DFT results

compound; symmetry; case; functional; remark; result
chalcopyrite CdGeAs2; -; (110) plane strained biaxially by -0.75%; PET-OMat-S (machine-learned potential); -; "energy relative to the unstrained structure 0.879 meV per atom; mean biaxial stress (tension positive) -0.727 GPa"
2H-AgAlO2; -; uniaxial [0001] strain of +1%; PET-OMAD-S (machine-learned potential); -; "energy relative to the unstrained structure 1.482 meV per atom; longitudinal stress in uniaxial tension (+) or compression (−) 4.336 GPa"
β-TeO3; -; (10-10) plane strained biaxially by -1.6%; LDA; -; "energy relative to the unstrained structure 5.658 meV per atom; mean biaxial stress (tension positive) -4.630 GPa"
V4GaS8; F-43m; -1.5% biaxial strain in the (001) plane; PET-OMAD-S (machine-learned potential); -; "energy relative to the unstrained structure 3.247 meV per atom; mean biaxial stress (tension positive) -2.217 GPa"
NpBr3; P6_3/m, hexagonal; +2.4% biaxial strain in (0001), no Poisson relaxation; CHGNet 0.3.0 (machine-learned potential); doubtful: it relaxed to a cell whose proportions differ from the given one's by over 8%; "energy relative to the unstrained structure 1.960 meV per atom; mean biaxial stress (tension positive) 0.344 GPa"
La4RhAg2In; R-3m, rhombohedral; +3% biaxial strain in (0001), no Poisson relaxation; PET-OMAD-S (machine-learned potential); -; "energy relative to the unstrained structure 18.19 meV per atom; mean biaxial stress (tension positive) 3.460 GPa"
Hg7Se5Te2; R3m, rhombohedral; (0001) plane strained biaxially by -0.75%; PBEsol; -; "energy relative to the unstrained structure 0.891 meV per atom; mean biaxial stress (tension positive) -0.609 GPa"
fergusonite LaNbO4; C2/c; -1.6% uniaxial strain along [001]; r2SCAN; -; "energy relative to the unstrained structure 1.115 meV per atom; longitudinal stress in uniaxial tension (+) or compression (−) -1.714 GPa"